We ran PBEsol on rhombohedral HgRhF6 in R-3 and found that its cell volume (hexagonal axes) is 336.9 Å³ and its number of atoms in the cell is 24.

When wurtzite BP in P63mc is calculated with PBEsol, the cell volume (Z = 2) is 46.20 Å³.

When HgSc2SiO6 in P-1 is calculated with r2SCAN+rVV10, the cell volume is 233.6 Å³ and the number of atoms in the cell is 20.

We ran r2SCAN on NbOsB in Pbam and found that its cell volume (Z = 12) is 442.1 Å³.

We ran SCAN+rVV10 on monoclinic MnCrB8 in P2/m and found that its cell volume is 72.01 Å³ and its number of atoms in the cell is 10.

We ran r2SCAN on monoclinic NaAuS4O14 in P21/c and found that its cell volume is 590.0 Å³ and its number of atoms in the cell is 40.

We ran HSE06 on AgZnF3 in R-3c and found that its cell volume (hexagonal axes, Z = 6) is 384.6 Å³ and its volume per atom is 12.82 Å³.

When tetragonal BiCu2PS2 in I4/mmm is calculated with MACE-MPA-0 (machine-learned potential), the cell volume is 258.8 Å³ and the number of formula units Z is 2.

When triclinic Sn3Si in P-1 is calculated with r2SCAN, the cell volume is 2514 Å³, the number of atoms in the cell is 80 and the volume per atom is 31.42 Å³.

When ZrNbTa2Ge2 in P4mm is calculated with PET-OMat-S (machine-learned potential), the cell volume is 108.8 Å³ and the number of atoms in the cell is 6.

We ran r2SCAN on Na4FeBi4As in I4/mmm and found that its cell volume (40 atoms) is 1062 Å³.

When cubic Ni3IrSi8 in Pm-3m is calculated with r2SCAN, the cell volume (12 atoms) is 162.6 Å³.